1. Ni2Se3 (P-31c): G0W0 from r2SCAN G0W0 electron inelastic mean free path at 5 eV 1.5 nm, quasihole lifetime at 2 eV from one-shot GW 4.6 fs, G0W0 hole inelastic mean free path at 2 eV 0.4 nm